Computed values

Formula, Symmetry, System, Functional, Remark, Result
ordered Sr0.25Ca0.75Se, Cmmm, at T = 600 K, r²SCAN+rVV10, -, phonon frequency below which 50% of the heat is carried 60 cm-1; phonon frequency below which 90% of the heat is carried 126 cm-1
vertical Mo0.25W0.75Se2/WSi2N4 heterostructure of monolayers, -, -, r²SCAN+rVV10, -, interlayer binding energy 19.3 meV/Å^2; vdW gap width 3.41 Å; interface dipole energy 0.134 eV
titanium niobium gallium carbide (Ti2Nb4Ga3C3), C2/c, -, r2SCAN, -, compression modulus 177 GPa
CaLaNi6Pd2B2, P6/mmm, -, r2SCAN, -, unscreened Drude plasma frequency ħω_p 3.67 eV; lowest of the three principal unscreened plasma energies 3.19 eV; energy of the lowest-lying plasmon 8.27 eV; solar absorptance αs (opaque) 42 %; T_lum (film thickness 10 nm) 26 %; spectral width of the indefinite-permittivity range 0.00 eV
ZrTeSe, C2/m, -, r²SCAN+rVV10, -, calculated band gap with SOC 0.00 eV
titanium tantalum oxide (Ti2TaO6), C2/m, -, r²SCAN+U, -, electron effective mass m* 1.40 m0
tin cadmium selenide (Sn4CdSe5), I4/m, -, PET-OMAD-S (machine-learned potential), without LO-TO splitting, highest phonon wavenumber at q = 0 (without LO–TO splitting) 134 cm-1
Sc4CO3, Pm-3m, -, r2SCAN, -, ΔEf -2.69 eV atom⁻¹
BaSrCu2Se2F2, P4mm, "vanadium-on-Cu substitution, under the most favorable growth conditions for the defect", r²SCAN with HSE06 band edges, -, ΔEf(q = +1) with the Fermi energy at the VBM 1.73 eV; ΔEf(q = 0) with the Fermi energy at the VBM 3.30 eV; ΔEf(q = -1) with the Fermi energy at the VBM 5.24 eV; ΔEf(q = -2) with the Fermi energy at the VBM 7.78 eV
Ba-Au-In compound BaAu2In5, C2/m, -, r2SCAN, -, Au–In nearest-neighbor distance 2.76 Å; Ba–Au nearest-neighbor distance 3.58 Å
SrBiMnSbO6, Pc, -, r²SCAN+U, -, average Bader volume of Sr 16.1 Å³; average Bader volume of Bi 17.9 Å³; average Bader volume of Mn 9.9 Å³; average Bader volume of Sb 9.0 Å³; average Bader volume of O 13.5 Å³
ordered Mg0.75Zn0.25O, Cm, Li-on-Zn substitution, r²SCAN with HSE06 band edges, further charges may be stable, unpaired electron number in the q = 0 state 1; unpaired electron number in the q = -1 state 0.00
NiTeSe4, C2/m, -, r²SCAN+rVV10, -, average partial charge on nickel by Bader partitioning 0.54 e; average partial charge on tellurium by Bader partitioning 0.82 e; average partial charge on selenium by Bader partitioning -0.34 e
ordered Sc0.125Al0.875N, Cm, "scandium 2p core state, reference: scandium, in space group 194", r2SCAN, -, VBM-referenced binding energy (BE) 397.18 eV; core-electron binding energy shift (ΔCEBE) -1.12 eV; initial-state term of the binding energy shift ΔEB -3.48 eV; final-state contribution to the core-level shift 2.36 eV
calcium lanthanum zirconium selenide (CaLa2ZrSe6), Pnnm, -, r2SCAN, -, ΔEf -2.08 eV atom⁻¹
lithium lutetium oxide (Li4Lu2O5), Cmmm, -, r²SCAN + SOC, -, valence-band spin splitting Δv 0.00 meV; valence-band spin-splitting constant 0.00 eV Å; conduction band spin-splitting energy 0.00 meV; spin-splitting coefficient αCB 0.00 eV Å
AgInTeS, I212121, "(101) surface, ending in Ag over S, from the bulk band edges", r²SCAN+rVV10, -, surface ionization potential (IP) 5.59 eV
magnesium titanium oxide (Mg2Ti3O8), P6_3mc, "Mn-on-Mg substitution, 2b position, fractional coordinates 1/3, 2/3, 0.39", r²SCAN with HSE06 band edges, -, unpaired electron number in the q = +4 state 1; unpaired electron number in the q = +2 state 3; unpaired electron number in the q = +1 state 4; unpaired electron number in the q = 0 state 5
iron titanium oxide (FeTiO3), Cc, -, r²SCAN+U, -, elastic constant C44 61.8 GPa; elastic constant C55 63.8 GPa; elastic constant C66 80.7 GPa; elastic constant C15 -26.4 GPa; elastic constant C25 9.1 GPa; elastic constant C35 -6.6 GPa
nickel aluminum zirconium nitride (Ni2AlZr2N5), Pc, -, r2SCAN, -, atomic volume 10.8 Å^3/atom
Y-Pd-In-Sn compound Y2Pd4InSn, P-3m1, -, r2SCAN, -, G 38.9 GPa; Young's modulus 105 GPa; Poisson coefficient 0.34; crystallographic density Dx 8.62 g/cm^3; bulk modulus (K) 111 GPa; universal anisotropy factor AU 0.06
zinc oxide (ZnO), P6_3mc, -, r2SCAN, -, min. optical phonon freq. at Γ (imag. as negative) 30.58 cm-1
potassium silver aluminum bromide (KAgAl2Br8), P-3, -, r²SCAN+rVV10, -, average Bader volume of K 25.6 Å³; average Bader volume of Ag 19.9 Å³; average Bader volume of Al 5.3 Å³; average Bader volume of Br 39.0 Å³
vanadium molybdenum chromium nitride (VMo2CrN4), P-6m2, "(11-20) surface, 6.9 Å slab", mBEEF, -, average DOS within approximately ±0.2 eV of the Fermi level 0.636 states/eV per atom
Zr4C3Sb, P6_3/mmc, -, r2SCAN, -, ε2 at 3 eV excluding the intraband (Drude) term 12; ε2 at 5 eV excluding the intraband (Drude) term 8.6
RbIn(SO4)2, C2/m, -, r2SCAN, -, energy separation between the two highest valence bands 0.08 eV
CuZnPdO4, Imma, at 300 K, r2SCAN, -, median mean free path of heat-carrying phonons 160 nm; median heat-carrier speed 3.0 km/s; median lifetime of heat-carrying phonons 43 ps
Sc-Zn-In compound Sc2Zn15In2, R-3m, -, r2SCAN, -, reflectivity for light of wavelength 450 nm 70 %; reflectivity for light of wavelength 550 nm 65 %; reflectivity for light of wavelength 633 nm 62 %; reflectivity for light of wavelength 650 nm 62 %
cadmium aluminum sulfide (CdAl2S4), R-3m, -, LDA, -, ΔEf -1.00 eV atom⁻¹
ordered Hf0.5Ti1.5Cu, P4mm, "neutral Ti vacancy defect (12-fold site), supercell size: 24 atoms", HISS, -, average DOS within approximately ±0.4 eV of the Fermi level 0.604 states/eV per atom
Na3In(PO4)2, P2_1/c, -, r2SCAN, -, E_hull 0.0 meV per atom; E_coh per atom 4.88 eV atom⁻¹; crystallographic density Dx 3.74 g/cm^3
rhombohedral perovskite KNbO3, -, ε_biax = -3% in the (11-20) plane, r2SCAN, -, electron effective mass m* 0.48 m0